YTaO4 [Pmn21], (100) surface, 5.3 Å film
functional: HSE06
VBM depth below vacuum: 7.23 eV

YSbSe3 [P21/m]
functional: r2SCAN+rVV10
average volume per atom: 28.4 Å³ per atom

Y3GaS6 [Cmc2_1, no. 36], Mg-on-Y substitution (Mg_{Y}), site 8b at 0.18 0.4 0.09, in the growth that favours it most
functional: r2SCAN with HSE06 band edges
defect formation energy at the valence band maximum (q = +1): -0.08 eV
defect formation energy at the valence band maximum (q = -1): 2.00 eV

MoCoGe [Pnma, no. 62]
functional: AM05
remark: doubtful: it includes the strain energy of another functional's geometry
formation energy: -0.23 eV per atom

PSCl [P3m1, no. 156]
functional: rev-vdW-DF2
remark: without LO-TO splitting
maximum zone-center phonon frequency (no LO-TO splitting): 431 cm⁻¹

Li2Mg6Pd [P-3m1, no. 164]
functional: r²SCAN
average Bader volume per Li atom: 3.9 Å³
average Bader volume per Pd atom: 54.5 Å³

Sr2MgPt4In3 [P-4m2, no. 115]
functional: r²SCAN
Fermi-level DOS projected onto Sr 4d orbitals (per eV per Sr atom): 0.36
Fermi-level DOS projected onto Pt 5d orbitals (per eV per Pt atom): 0.27
Fermi-level DOS projected onto In 5s orbitals (per eV per In atom): 0.096
Fermi-level DOS projected onto In 5p orbitals (per eV per In atom): 0.53

Sc2Pd5Au5 [C2/m, no. 12], Zn-on-Au substitution (Zn_{Au}) (next to 4 Au, 6 Pd and 2 Sc), 1 in 15
functional: PBEsol
DOS near EF (about ±0.4 eV): 0.321 states/eV per atom

Cr2O3 [R-3c]
functional: r2SCAN+U
energy above the ground-state hull: 0.0 meV per atom
ρ: 5.20 g/cm^3
expt.: density = 5.22 g/cm³ (hexagonal, 298 K)

NaAgCdSeS [P3m1, no. 156], +3% uniaxial strain along [1-100], other dimensions held
functional: M06
computed energy gap: 1.42 eV

Na2Ti6O13 [C2/m, no. 12]
functional: r2SCANh
magnetization M: 0.00 Bohr magnetons per atom

HfPt4S4Se6 [C2/m, no. 12], two-dimensional structure, 2 layers
functional: r²SCAN
computed Eg (direct): 1.035 eV